Simulation summary

With PBEsol, we obtain for Pt₂Ru₄NbTa in I4/mmm a volume of the unit cell of 232.6 Å³, a number of formula units Z of 2 and a volume per atom of 14.54 Å³. Calculations on Co₇Pd in Fmmm with PET-OMat-S (machine-learned potential) yield a conventional cell volume (Z = 4) of 368.2 Å³. With r²SCAN, we obtain for RuSi₃ in P1̄ a volume of the unit cell of 977.3 Å³ and a number of formula units Z of 16. Calculations on Ga₄NAs₂Sb in I4̄2m with PET-OMat-S+D3(BJ) (machine-learned potential) yield a unit cell volume of 327.6 Å³, a number of formula units Z of 2 and a volume per atom of 20.47 Å³. Calculations on CdMgSSe in P6₃mc with PET-OMat-S (machine-learned potential) yield a unit-cell volume of 211.4 Å³, a number of formula units Z of 2 and a volume per atom of 26.42 Å³. Calculations on C₁₄H₉BrN₂O₂ in P2₁ with r2SCAN+rVV10 yield a volume of the unit cell of 586.9 Å³, a number of atoms in the cell of 56 and a volume per atom of 10.48 Å³. With r²SCAN, we obtain for magnesium acetylide (MgC₂) in P4₂/mnm a unit cell volume (Z = 2) of 76.44 Å³. Calculations on V₁₆Zn₆GdNaO₄₈ in P1 with r²SCAN yield a conventional cell volume (Z = 1) of 813.6 Å³. Calculations on scandium monogermanide (ScGe) in Cmcm with GAM yield a cell volume V of 153.4 Å³ and a number of atoms in the cell of 8. Calculations on alpha-GeTe in R3m with SCAN yield a unit cell volume (hexagonal axes, Z = 3) of 158.0 Å³. Calculations on GaTa₃ in I4̄ with r²SCAN yield a cell volume V of 556.2 Å³, a number of atoms in the cell of 32 and a volume per atom of 17.38 Å³. With PBE, we obtain for HgCd₃Te₄ in R3m a unit cell volume (hexagonal axes, 24 atoms) of 873.7 Å³.